Calculated properties

## Ga4TeSeS2 (Pm), nanosheet, 1L nanosheet
HSE06+D3 results
cleavage energy: 0.2 J/m²

## GeO (Pca2_1), nanosheet, N = 2 layers
rVV10 results
cleavage energy: 0.4 J/m²

## AuAlClBr3 (P1), nanosheet, N = 2 layers
r²SCAN+D3(BJ) results
cleavage energy: 0.2 J/m²

## H2CoO2 (P-3m1), sheet, 1 layer
rev-vdW-DF2 results
cleavage energy: 0.5 J/m²

## SrCaI4 (P2/m), sheet, 1 layer
HSE06+D3 results
cleavage energy: 0.1 J/m²

## MnPdO4 (C2/m), nanosheet, 1L nanosheet
r²SCAN+rVV10 results
remark: not the ground state
cleavage energy: 0.4 J/m²

## HfSeTe (Pm), nanosheet, N = 2 layers
rVV10 results
cleavage energy: 0.4 J/m²

## PtS2 (P63mc), sheet, 4 layers
rev-vdW-DF2 results
cleavage energy: 0.4 J/m²

## ZrS2 (R-3m), sheet, 4 layers
rVV10 results
cleavage energy: 0.4 J/m²

## ZrSnSe4 (Cmc2_1), nanosheet, N = 3 layers
PET-MAD-S 1.6+D3(BJ) (machine-learned potential) results
cleavage energy: 0.3 J/m²

## YSiTe3 (P-31m), sheet, 1 layer
r²SCAN+D3(BJ) results
cleavage energy: 0.3 J/m²

## SbAsTe3 (Pnma), nanosheet, N = 3 layers
PET-OMAD-S+D3(BJ) (machine-learned potential) results
cleavage energy: 0.8 J/m²

## HfSn4SSe9 (Cm), nanosheet, 1L nanosheet
PET-MAD-S 1.6+D3(BJ) (machine-learned potential) results
cleavage energy: 0.3 J/m²

## CoSBr (C2/m), nanosheet, 1L nanosheet
r²SCAN+rVV10 results
cleavage energy: 0.3 J/m²